Calculated properties

Calculations on the (100) surface of TeOF2 in P21 (ending in half a plane of F over Te, from the bulk band edges) with r2SCAN yield a CBM depth below vacuum of 3.03 eV. With HSE06, we obtain for a (010)-oriented surface of orthorhombic silicon(IV) sulfide (S-terminated, with Si beneath, from the bulk band edges) a CBM depth below vacuum of 3.03 eV. Calculations on a (010)-oriented surface of matteuccite (NaHSO$_4$·H$_2$O) (HO-terminated, with H beneath, from the bulk band edges) with HSE06 yield a CBM depth below vacuum of 1.21 eV. With HSE06, we obtain for a (010)-oriented surface of Ba$_3$As$_4$ in Fdd2 (BaAs-terminated, with BaAs$_2$ beneath, from the bulk band edges) a CBM depth below vacuum of 2.45 eV.